Calculated properties

## URhIn (space group P-62m, No. 189)
GGA-PBEsol results
remark: other calculations of this phase find no net moment
total magnetic moment: 1.86 μB per formula unit

## Mn3NiN (space group P-4m2)
rSCAN results
magnetic moment per formula unit: 0.00 μB

## IrBeB3 (space group Pmn2_1, No. 31)
GGA-PBEsol results
net magnetic moment: 0.00 μB/formula unit

## Ag5Zn4Al (space group P4/mmm, No. 123)
r²SCAN results
magnetic moment per formula unit: 0.00 μB

## CaPdGeSi2 (space group I4mm)
GGA-PBEsol results
magnetic moment per formula unit: 0.00 μB

## MgVO3 (space group P-1)
r²SCAN results
magnetic moment: 0.00 μB/formula unit

## NaPbBiTe3 (space group Imm2, No. 44)
r²SCAN+rVV10 results
total spin moment: 0.00 μB per formula unit

## AgFe2SbTe4 (space group Aem2)
r²SCAN results
remark: not the ground state
magnetic moment: 7.25 μB per formula unit

## RbSbTe2 (space group Fd-3m)
r²SCAN+rVV10 results
magnetic moment: 0.00 μB/formula unit

## NaAg3Sc4S8 (space group P-3m1, No. 164)
r²SCAN+rVV10 results
total spin moment: 0.00 μB per formula unit

## Er2Ni2Ga (space group Immm, No. 71)
r²SCAN results
remark: 4f moments left out
total spin moment: 0.00 μB per formula unit

## Pt2RhCu3 (space group P4/mmm, No. 123)
HISS results
remark: another spin order may be lower
total magnetic moment: 1.60 μB per formula unit

## BaGeO(TeO3)2 (space group C2, No. 5)
r²SCAN+rVV10 results
total magnetic moment: 0.00 μB/formula unit

## CaMn3O6 (space group R-3, No. 148)
r²SCAN results
total magnetic moment: 0.00 μB per formula unit

## Mn2OSe (space group I-42d, No. 122)
mTASK results
remark: not the ground state
total magnetic moment per formula unit: 10.00 μB

## AuCN (space group P6mm)
optB86b-vdW results
total magnetic moment: 0.00 μB per formula unit

## Rh2Be2Zn (space group I4/mmm)
r²SCAN results
net moment per formula unit: 0.00 μB

## CoCu3 (space group Cmmm, No. 65)
GGA-PBEsol results
remark: another spin order may be lower
total spin moment: 1.29 μB/formula unit

## SbH2Cl6 (space group C2/c)
r²SCAN+rVV10 results
magnetic moment: 0.00 μB per formula unit

## Tl4YNp3Se8 (space group R-3m, No. 166)
r²SCAN+rVV10 results
magnetic moment per formula unit: 12.0 μB

## Li2NpGe2 (space group I4/mmm, No. 139)
r²SCAN results
net magnetic moment: 0.00 μB per formula unit

## IrPt4Ag3 (space group P3m1, No. 156)
r²SCAN results
remark: doubtful; another spin order may be lower
magnetic moment per formula unit: 1.15 μB

## Sr2Fe2O5 (space group Pbcm)
r²SCAN+rVV10 results
remark: other calculations of this phase find no net moment
total magnetic moment per formula unit: 9.42 μB

## L10 MnPd (space group P4/mmm, No. 123)
GGA-PBE results
magnetic moment per formula unit: 0.00 μB